DFT results

| Crystal | Space group | Theory | Remark | Result |
|---|---|---|---|---|
| AgCr4NiS8 | F-43m | DFT-PBEsol | doubtful; another spin order may be lower | total spin moment per formula unit 9.11 μB |
| La2U2O9 | P-3m1 | DFT-r2SCAN | - | magnetic moment 0.00 μB/formula unit |